Simulation summary

formula, method, valence-band edge of the film above that of the substrate [eV], conduction-band edge of the film above that of the substrate [eV]
"cubic sodium bromide (110)/orthorhombic CsS(011) junction, coincidence cell 2", r²SCAN+rVV10 with HSE06 band edges, -2.26, 0.369
F-43m AlSb(110) on I-42d CuGaTe2(110), r²SCAN+rVV10 with HSE06 band edges, 0.04, 0.40
tetragonal lithium cyanamide (101)/α-BiTaO4(010) junction, r²SCAN+rVV10 with HSE06 band edges, 1.29, 2.00
"Fm-3m CaS(100) on I4/mmm Sr2ZnN2(001), fit 2", r²SCAN+rVV10 with HSE06 band edges, -2.29, -0.520